Computed values

formula	symmetry	case	functional	result
La2TiZnSb2O2	P-4m2	-	r²SCAN	length of lattice vector a 4.192 angstrom; unit cell dimension c 9.818 angstrom; crystallographic density Dx 6.417 g/cm^3; average nearest-neighbor distance ⟨dNN⟩ 2.568 angstrom
intermetallic PdAu2Ga3	Pmc2_1	-	r²SCAN	ρλ along the worst axis 37.7 ×10⁻¹⁶ Ω m²
SrTiN2(001) [P4/nmm]/CdF2(111) [Fm-3m] junction	-	-	r2SCAN+rVV10	ideal work of separation 0.68 J m-2; smallest cross-interface atomic separation 2.48 angstrom; interface dipole -1.50 eV
Ag3TaF8	P1	-	HSE	theoretical band gap 3.98 eV
BeZnSnPbBi4	I-4	-	HISS	DOS within ~0.2 eV of EF 0.051 states/eV per atom
sulfur dioxide	P2_1	pressure: 6 GPa	DD-r2SCANH	theoretical band gap 4.94 eV
C5H14AsF3O2P2	P-1	-	r2SCAN+rVV10	shear modulus G 7.2 GPa; Young's modulus (Y) 18.8 GPa; Poisson ratio 0.30; crystallographic density Dx 1.96 g/cm^3; hydrostatic bulk modulus 15.2 GPa; universal anisotropy 0.85
Ba2LuAlSe5 (barium lutetium aluminum selenide)	P-1	-	r2SCAN+rVV10	Lu-site Vzz -6.35 ×10²¹ V/m²; EFG asymmetry parameter η at the Lu site 0.81; magnitude of the Lu quadrupole coupling constant 536 MHz; highest-frequency Lu NQR line 107 MHz; Al-site Vzz 1.31 ×10²¹ V/m²; EFG asymmetry parameter η at the Al site 0.86